ZrTi4Zn [P4/mmm] by r²SCAN → modulus of rigidity 41.6 GPa, Young's modulus 111 GPa, Poisson's coefficient ν 0.33, mass density 5.44 g/cm³, bulk modulus B 110 GPa, universal elastic anisotropy (A$_U$) 2.3
sulvanite-type copper vanadium telluride [P$\bar{4}$3m] by r2SCAN+rVV10 → modulus of rigidity 22 GPa, Young's modulus 56 GPa
Sc$_2$HfRh$_9$ [P4/mmm] by r²SCAN → modulus of rigidity 102 GPa, Young's modulus 264 GPa, Poisson's coefficient ν 0.30, mass density 11.1 g/cm³, bulk modulus B 215 GPa, universal elastic anisotropy (A$_U$) 0.71
Sc$_3$SbO$_7$ [Cmcm] by r²SCAN → modulus of rigidity 104 GPa, Young's modulus 263 GPa, Poisson's coefficient ν 0.27, mass density 4.86 g/cm³, bulk modulus B 188 GPa, universal elastic anisotropy (A$_U$) 0.21
V$_3$CrIn$_2$C$_2$ [P3m1] by r²SCAN → modulus of rigidity 98.3 GPa, Young's modulus 240 GPa, Poisson's coefficient ν 0.22, mass density 7.10 g/cm³, bulk modulus B 143 GPa, universal elastic anisotropy (A$_U$) 0.06
TiRu$_6$Ga$_5$ [Cmmm] by r²SCAN → modulus of rigidity 106 GPa, Young's modulus 275 GPa, Poisson's coefficient ν 0.30, mass density 10.2 g/cm³, bulk modulus B 228 GPa, universal elastic anisotropy (A$_U$) 0.12
La$_2$NiSnN [P2$_1$/m] by r²SCAN → modulus of rigidity 31.5 GPa, Young's modulus 83.1 GPa, Poisson's coefficient ν 0.32, mass density 6.80 g/cm³, bulk modulus B 76.0 GPa, universal elastic anisotropy (A$_U$) 0.60
MgSeO$_3$·6H$_2$O [R3] by r2SCAN+rVV10 → modulus of rigidity 12.6 GPa, Young's modulus 33.8 GPa, Poisson's coefficient ν 0.34, mass density 2.18 g/cm³, bulk modulus B 29.6 GPa, universal elastic anisotropy (A$_U$) 1.3; vs experimental value: density = 2.09 g/cm³
AsSeS [P21] by r2SCAN+rVV10 → modulus of rigidity 5.0 GPa, Young's modulus 13.4 GPa, Poisson's coefficient ν 0.33, mass density 3.85 g/cm³, bulk modulus B 12.5 GPa, universal elastic anisotropy (A$_U$) 1.3
Ir$_3$Zn$_2$Ga$_2$ [R$\bar{3}$m] by r²SCAN → modulus of rigidity 55.0 GPa, Young's modulus 150 GPa, Poisson's coefficient ν 0.37, mass density 13.4 g/cm³, bulk modulus B 187 GPa, universal elastic anisotropy (A$_U$) 0.67
BiScO$_4$ [Cmmm] by r2SCAN+rVV10 → modulus of rigidity 79 GPa, Young's modulus 206 GPa
V3Ru4Cu [R-3m] by r²SCAN → modulus of rigidity 108 GPa, Young's modulus 285 GPa, Poisson's coefficient ν 0.32, mass density 9.81 g/cm³, bulk modulus B 266 GPa, universal elastic anisotropy (A$_U$) 0.19